Calculated properties

tetragonal SrZnSi2N4 (I-4, no. 82) by GGA-PBEsol -> lowest optical phonon at the zone centre (negative if imaginary) 142.5 cm⁻¹, mean electronic relative permittivity 5.746, mean lattice thermal conductivity at 300 K 2.593 W/(m K), lattice thermal conductivity across the c axis at 300 K 2.878 W/(m K), lattice thermal conductivity along the c axis at 300 K 2.022 W/(m K), mean lattice thermal conductivity at 300 K with a single isotope of each element 2.607 W/(m K)
Cd3PbSe4 (Pmmm) by PET-OMat-S (machine-learned potential) -> lowest optical phonon at the zone centre (negative if imaginary) -46.89 cm⁻¹
Ta2CoRu5 (I4/mmm), at 3 GPa by GGA-PBEsol -> lowest optical phonon at the zone centre (negative if imaginary) 68.58 cm⁻¹
trigonal CaZn2S2Te (P3m1, no. 156) by PET-MAD-S 1.6+D3(BJ) (machine-learned potential) -> lowest optical phonon at the zone centre (negative if imaginary) 39.77 cm⁻¹
Cs2CaCd2Te4 (C2/m) by GGA-PBEsol -> lowest optical phonon at the zone centre (negative if imaginary) 39.44 cm⁻¹, mean electronic relative permittivity 6.210, long-wavelength refractive index (mean over directions) 2.492
cubic Fr2BaSrF6 (Fm-3m, no. 225), +2% biaxial strain in the (111) plane, other dimensions held by HISS -> lowest optical phonon at the zone centre (negative if imaginary) -59.02 cm⁻¹
rhombohedral Ca2AuN (R-3m, no. 166) by GGA-PBEsol -> lowest optical phonon at the zone centre (negative if imaginary) 76.41 cm⁻¹
orthorhombic Pd3Sn (Pmmn, no. 59) by HSE -> lowest optical phonon at the zone centre (negative if imaginary) 59.20 cm⁻¹